Simulation summary

## Ag₂Cu in P4/nmm, #129
r²SCAN results
unit cell volume: 92.10 Å³
number of formula units Z: 2

## AuCd-type MoIr
GGA-PBE results
unit cell volume (Z = 2): 59.90 Å³

## AlSi4C4N in P3m1
r²SCAN results
unit cell volume (Z = 1): 103.6 Å³

## NdSb₅O₁₂ in R3̄m, #166
r²SCAN results
unit cell volume (hexagonal axes, Z = 3): 751.1 Å³
volume per atom: 13.91 Å³

## Li₂Cu₂Si in R3̄m, #166
r²SCAN results
unit cell volume (hexagonal axes, 15 atoms): 182.2 Å³

## BaLi2Se2 in I4/mmm
HSE results
unit cell volume (Z = 2): 229.1 Å³

## CO₂ (carbon dioxide) in Pbcn, #60
PET-MAD-S 1.6+D3(BJ) (machine-learned potential) results
unit cell volume: 173.8 Å³
number of formula units Z: 4

## La₅Ir₃ in I4̄, #82
r²SCAN results
unit cell volume: 3654 Å³
number of atoms in the cell: 128

## Ruddlesden–Popper Sr₃V₂O₇
GGA-PBE results
unit cell volume (24 atoms): 301.4 Å³

## K₂Ba₂TeS₄ in C2/m, #12
r²SCAN results
unit cell volume: 572.8 Å³
number of atoms in the cell: 18

## Ba₃P₃O₁₀Br in P2₁2₁2₁, #19
r²SCAN results
unit cell volume (68 atoms): 1148 Å³

## KVF₃ (potassium vanadium trifluoride) in P6₃/mmc, #194
r²SCAN+U results
unit cell volume: 293.8 Å³
number of atoms in the cell: 20

## YHfN₂ in R3̄m, #166
MS-PBEl results
unit cell volume (hexagonal axes): 154.5 Å³
number of atoms in the cell: 12
volume per atom: 12.87 Å³

## Mg3HgS2Se2 in Pmm2
r²SCAN+D4 results
unit cell volume: 199.4 Å³
number of formula units Z: 1

## Sc3SnN in Pm-3m
r²SCAN results
unit cell volume: 87.80 Å³
number of formula units Z: 1
volume per atom: 17.56 Å³

## Sb4AsPS4 in Cm
PET-OMAD-S (machine-learned potential) results
unit cell volume: 457.2 Å³
number of atoms in the cell: 20

## Mg₃Pd₄P in P4/nmm, #129
r²SCAN results
unit cell volume: 252.2 Å³
number of atoms in the cell: 16

## CdHgSe2 in P3m1
Stillinger-Weber (force field) results
unit cell volume: 111.7 Å³
number of atoms in the cell: 4

## MgHfAgTl in F-43m
r²SCAN results
unit cell volume (Z = 4): 326.9 Å³

## K₃Ag₃As₂ in R3̄m, #166
r²SCAN+D3(BJ) results
unit cell volume (hexagonal axes): 640.7 Å³
number of atoms in the cell: 24
volume per atom: 26.69 Å³

## PdMoO4 in C2/c
r²SCAN results
unit cell volume: 318.2 Å³
number of formula units Z: 4
volume per atom: 13.26 Å³

## Cs2CaPbH6 in P4/mmm
r²SCAN results
unit cell volume (10 atoms): 200.2 Å³

## FeF₄ (iron tetrafluoride) in I4̄2m, #121
r²SCAN+rVV10 results
unit cell volume: 124.1 Å³
number of atoms in the cell: 10

## alpha-PbO2-type SnO2 in Pbcn
GGA-PBEsol results
unit cell volume (Z = 4): 143.2 Å³
volume per atom: 11.93 Å³